Calculated properties

With PBEsol, we obtain for La3Ti2AlO9 (P4/mmm) a volume of the unit cell (Z = 1) of 173.2 Å³.